- KReF6 in R-3m, #166: PBEsol unit cell volume (hexagonal axes, Z = 3) 369.9 Å³
- TiNbAl2 in Fm-3m, #225: PBEsol unit cell volume 256.7 Å³, number of atoms in the cell 16, volume per atom 16.05 Å³
- Ta2Cu3Ga in P2/m, #10: HSE06 cell volume V (6 atoms) 88.07 Å³, volume per atom 14.68 Å³
- Li2SrSnSe4 in I-42m: r2SCAN-L conventional cell volume (Z = 2) 410.9 Å³, volume per atom 25.68 Å³
- Na2ZrS3 in C2/m, #12: r2SCAN+rVV10 unit cell volume (Z = 4) 496.3 Å³
- ZnSc4As4S in R3m, #160: r2SCAN volume of the conventional unit cell (hexagonal axes) 802.1 Å³, number of atoms in the cell 30
- AgAu3In in C2/c, #15: PET-OMat-S (machine-learned potential) cell volume (Z = 4) 373.5 Å³
- LaCu2 in P6/mmm, #191: PBE unit cell volume 62.85 Å³, number of formula units Z 1